Simulation summary

* BeAlAsTe (space group Pca21, No. 29): r2SCAN+rVV10 total magnetic moment 0.00 μB/formula unit